Simulation summary

scandium indium aluminum nitride (ScInAlN3) in No. 44
functional: DFT (LDA)
conventional cell volume (Z = 2): 126.5 Å³

BaPt3Cu2 intermetallic in No. 191
functional: hybrid DFT (HSE06)
cell volume: 109.0 Å³
number of atoms in the cell: 6
volume per atom: 18.16 Å³

cesium potassium vanadium fluoride (Cs2KV2F9) in No. 194
functional: PBE+U
volume of the conventional unit cell: 528.4 Å³
number of atoms in the cell: 28

IrAuIn2 intermetallic in No. 47
functional: DFT-PBEsol
unit cell volume (4 atoms): 71.77 Å³
volume per atom: 17.94 Å³

CuMgHBr2 in No. 10
functional: DFT-PBEsol
unit cell volume (Z = 1): 96.91 Å³
volume per atom: 19.38 Å³

strontium silver phosphide (Sr2AgP) in No. 166
functional: DFT (r2SCAN)
cell volume V (hexagonal axes): 396.4 Å³
number of formula units Z: 3
volume per atom: 33.03 Å³

cesium thallium iodide (CsTlI2) in No. 160
functional: DFT (LDA)
volume of the unit cell (hexagonal axes, 12 atoms): 544.3 Å³

KCoO2 in I-42d
functional: DFT (r2SCAN)
volume of the conventional unit cell (16 atoms): 233.4 Å³

Mg2Zn2SSe3 in No. 25
functional: PET-MAD-S 1.6 (machine-learned potential)
cell volume V: 188.6 Å³
number of atoms in the cell: 8

Zr4PtCu intermetallic in No. 65
functional: DFT (r2SCAN)
conventional cell volume (12 atoms): 236.8 Å³

rubidium indium molybdate (RbInMo2O8) in No. 164
functional: DFT (r2SCAN)
cell volume (Z = 1): 225.4 Å³
volume per atom: 18.78 Å³

Y2Ir3PdSi4 in P-4m2
functional: DFT (r2SCAN)
unit cell volume (Z = 1): 167.1 Å³

Ba3PbCl4F4 in No. 99
functional: rev-vdW-DF2
conventional cell volume: 269.4 Å³
number of atoms in the cell: 12

cesium rubidium telluride (Cs3RbTe2) in No. 115
functional: DFT (LDA)
unit cell volume: 318.0 Å³
number of formula units Z: 1

indium gallium arsenide (In2GaAs3) in No. 44
functional: MACE-MPA-0 (machine-learned potential)
unit cell volume (Z = 2): 332.7 Å³
volume per atom: 27.73 Å³

Sc2Mn3Fe in P63/mmc
functional: SevenNet-l3i5 (machine-learned potential)
cell volume: 168.8 Å³
number of atoms in the cell: 12
volume per atom: 14.07 Å³